Within r2SCAN, tetragonal ordered MgSe0.5S0.5 [P-4m2, No. 115] is found to have a 50 K vibrational entropy of 5.6 J/(mol K), a 100 K vibrational entropy of 17.6 J/(mol K), a 200 K vibrational entropy of 40.2 J/(mol K), a 298 K vibrational entropy of 57.2 J/(mol K), a 600 K vibrational entropy of 90.0 J/(mol K) and a 1000 K vibrational entropy of 115.0 J/(mol K).
Within r2SCAN, MgIrTaO6 [P42nm] is found to have a 50 K vibrational entropy of 9.0 J/(mol K), a 100 K vibrational entropy of 36.0 J/(mol K), a 200 K vibrational entropy of 99.9 J/(mol K), a 298 K vibrational entropy of 158.4 J/(mol K), a 600 K vibrational entropy of 290.7 J/(mol K) and a 1000 K vibrational entropy of 399.6 J/(mol K).
orthorhombic ZnV3O8 [Iba2, No. 45] was studied in r2SCAN+U, where its 50 K vibrational entropy equals 12 J/(mol K), its 100 K vibrational entropy equals 50 J/(mol K), its 200 K vibrational entropy equals 142 J/(mol K), its 298 K vibrational entropy equals 220 J/(mol K), its 600 K vibrational entropy equals 392 J/(mol K) and its 1000 K vibrational entropy equals 535 J/(mol K).
Within r2SCAN, hexagonal YPtSn [P-62m, No. 189] is found to have a 50 K vibrational entropy of 15.9 J/(mol K), a 100 K vibrational entropy of 47.7 J/(mol K), a 200 K vibrational entropy of 92.7 J/(mol K), a 298 K vibrational entropy of 121.2 J/(mol K), a 600 K vibrational entropy of 172.5 J/(mol K) and a 1000 K vibrational entropy of 210.6 J/(mol K).